First-principles data

r2SCAN meta-GGA gives Sn4Cu8Ca3 [P6_3mc, No. 186] an elastic constant C11 of 138 GPa, an elastic constant C12 of 56.4 GPa, an elastic constant C13 of 49.3 GPa, an elastic constant C33 of 127 GPa and an elastic constant C44 of 28.9 GPa.
r2SCAN meta-GGA predicts that Au2IrRhLa4 [P2/m, No. 10] has an elastic constant C46 of 10.8 GPa.